Computed values

[r²SCAN] Y3AsSe2 [P-3m1]: avg. Bader charge (Y) = 1.74 e, avg. Bader charge (As) = -1.98 e, avg. Bader charge (Se) = -1.62 e